r²SCAN+rVV10 run on amorphous Se-Sb-Ge (34 at.% Sb and 15 at.% Ge, balance Se) (remark: a learned potential made the glass) finished: harmonic phonon specific heat at 100 K = 0.201 J/(g K), harmonic phonon specific heat at 150 K = 0.233 J/(g K), harmonic phonon specific heat at 200 K = 0.247 J/(g K), harmonic phonon specific heat at 250 K = 0.255 J/(g K), harmonic phonon specific heat at 300 K = 0.259 J/(g K), harmonic phonon specific heat at 400 K = 0.263 J/(g K)
r²SCAN+rVV10 run on amorphous titanium hafnium barium oxide (Hf/(Ti+Hf+Ba) = 0.19, Ba/(Ti+Hf+Ba) = 0.07) (remark: a learned potential made the glass) finished: harmonic phonon specific heat at 500 K = 0.586 J/(g K), harmonic phonon specific heat at 600 K = 0.608 J/(g K)
r²SCAN+rVV10 run on amorphous silicon aluminum oxide (Si0.89Al0.11O1.945) (remark: a learned potential made the glass) finished: harmonic phonon specific heat at 500 K = 0.973 J/(g K), harmonic phonon specific heat at 600 K = 1.04 J/(g K)
r²SCAN+rVV10 run on amorphous Se-Sb-Ga (17 at.% Sb and 7 at.% Ga, balance Se) (remark: a learned potential made the glass) finished: harmonic phonon specific heat at 500 K = 0.287 J/(g K), harmonic phonon specific heat at 600 K = 0.288 J/(g K)
r²SCAN run on amorphous Mn-B-P (31 at.% B and 9 at.% P, balance Mn) (remark: a learned potential made the glass) finished: harmonic phonon specific heat at 100 K = 0.237 J/(g K), harmonic phonon specific heat at 150 K = 0.353 J/(g K), harmonic phonon specific heat at 200 K = 0.430 J/(g K), harmonic phonon specific heat at 250 K = 0.482 J/(g K), harmonic phonon specific heat at 300 K = 0.518 J/(g K), harmonic phonon specific heat at 400 K = 0.562 J/(g K)
r²SCAN+rVV10 run on amorphous Te-Se-Si (39 at.% Se and 12 at.% Si, balance Te) (remark: a learned potential made the glass) finished: harmonic phonon specific heat at 500 K = 0.252 J/(g K), harmonic phonon specific heat at 600 K = 0.254 J/(g K)
r²SCAN+rVV10 run on amorphous hafnium silicon aluminum oxide (Si/(Hf+Si+Al) = 0.37, Al/(Hf+Si+Al) = 0.23) (remark: a learned potential made the glass) finished: harmonic phonon specific heat at 100 K = 0.154 J/(g K), harmonic phonon specific heat at 150 K = 0.238 J/(g K), harmonic phonon specific heat at 200 K = 0.308 J/(g K), harmonic phonon specific heat at 250 K = 0.364 J/(g K), harmonic phonon specific heat at 300 K = 0.408 J/(g K), harmonic phonon specific heat at 400 K = 0.470 J/(g K)
r²SCAN+rVV10 run on amorphous tantalum yttrium titanium oxide (Y/(Ta+Y+Ti) = 0.31, Ti/(Ta+Y+Ti) = 0.05) (remark: a learned potential made the glass) finished: harmonic phonon specific heat at 500 K = 0.388 J/(g K), harmonic phonon specific heat at 600 K = 0.402 J/(g K)
r²SCAN+rVV10 run on amorphous titanium niobium scandium zirconium oxide (Nb/(Ti+Nb+Sc+Zr) = 0.4, Sc/(Ti+Nb+Sc+Zr) = 0.1, Zr/(Ti+Nb+Sc+Zr) = 0.05) (remark: a learned potential made the glass) finished: harmonic phonon specific heat at 500 K = 0.677 J/(g K), harmonic phonon specific heat at 600 K = 0.702 J/(g K)
r²SCAN+rVV10 run on amorphous tantalum niobium oxide (Ta0.59Nb0.41O2.5) (remark: a learned potential made the glass) finished: harmonic phonon specific heat at 500 K = 0.415 J/(g K), harmonic phonon specific heat at 600 K = 0.430 J/(g K)
r²SCAN+rVV10 run on amorphous Ti-Hf-O (cation ratio Ti:Hf = 88:12) (remark: a learned potential made the glass) finished: harmonic phonon specific heat at 100 K = 0.204 J/(g K), harmonic phonon specific heat at 150 K = 0.333 J/(g K), harmonic phonon specific heat at 200 K = 0.435 J/(g K), harmonic phonon specific heat at 250 K = 0.513 J/(g K), harmonic phonon specific heat at 300 K = 0.570 J/(g K), harmonic phonon specific heat at 400 K = 0.644 J/(g K)
r²SCAN+rVV10 run on amorphous HfLuON (26.1 at.% Hf, 14.7 at.% Lu, 29.6 at.% O and 29.6 at.% N) (remark: a learned potential made the glass) finished: harmonic phonon specific heat at 100 K = 0.112 J/(g K), harmonic phonon specific heat at 150 K = 0.158 J/(g K), harmonic phonon specific heat at 200 K = 0.193 J/(g K), harmonic phonon specific heat at 250 K = 0.220 J/(g K), harmonic phonon specific heat at 300 K = 0.239 J/(g K), harmonic phonon specific heat at 400 K = 0.264 J/(g K)
r²SCAN+rVV10 run on amorphous Ta58Ge30Zr12 oxide (remark: a learned potential made the glass) finished: harmonic phonon specific heat at 100 K = 0.149 J/(g K), harmonic phonon specific heat at 150 K = 0.217 J/(g K), harmonic phonon specific heat at 200 K = 0.270 J/(g K), harmonic phonon specific heat at 250 K = 0.311 J/(g K), harmonic phonon specific heat at 300 K = 0.342 J/(g K), harmonic phonon specific heat at 400 K = 0.385 J/(g K)
r²SCAN+rVV10 run on amorphous Se-Sb-Sn (16 at.% Sb and 9 at.% Sn, balance Se) (remark: a learned potential made the glass) finished: harmonic phonon specific heat at 500 K = 0.275 J/(g K), harmonic phonon specific heat at 600 K = 0.276 J/(g K)
r²SCAN+rVV10 run on amorphous ZrYON (19.8 at.% Zr, 16.9 at.% Y, 60.2 at.% O and 3.2 at.% N) (remark: a learned potential made the glass) finished: harmonic phonon specific heat at 100 K = 0.182 J/(g K), harmonic phonon specific heat at 150 K = 0.283 J/(g K), harmonic phonon specific heat at 200 K = 0.359 J/(g K), harmonic phonon specific heat at 250 K = 0.413 J/(g K), harmonic phonon specific heat at 300 K = 0.451 J/(g K), harmonic phonon specific heat at 400 K = 0.498 J/(g K)
r²SCAN+rVV10 run on amorphous silicon potassium boron oxide (K/(Si+K+B) = 0.29, B/(Si+K+B) = 0.21) (remark: a learned potential made the glass) finished: harmonic phonon specific heat at 500 K = 0.959 J/(g K), harmonic phonon specific heat at 600 K = 1.02 J/(g K)